Simulation summary

Calculations on Se vacancy in CsTmZnSe3 (Cmcm) (site 8f at 0 0.38 0.56) with HSE (remark: further charges may be stable; 4f levels left out) yield a transition level above valence band (+2/+1) of 1.23 eV, a transition level below conduction band (+2/+1) of 1.83 eV, a transition level above valence band (+1/0) of 1.31 eV and a transition level below conduction band (+1/0) of 1.76 eV.

Calculations on the Mg_Sn defect in rutile SnO2 with PBE0 (remark: the host may rearrange around Mg_Sn(+1)) yield a transition level above valence band (+1/0) of 0.80 eV.